Calculations on trigonal EuBr$_{2}$·6H$_{2}$O (space group P321) with r²SCAN+rVV10 yield a spontaneous magnetization of 0.35 T.